- Ni₂ZrGe in No. 194: r²SCAN minimal coincident interface area with diamond(001) within 2% mismatch 63 Å², epitaxial strain on diamond(001) (best simple lattice match) 12.1 %
- ZrPdAu2 in Pmmn: r²SCAN minimal coincident interface area with diamond(001) within 2% mismatch 38 Å², epitaxial strain on diamond(001) (best simple lattice match) 4.1 %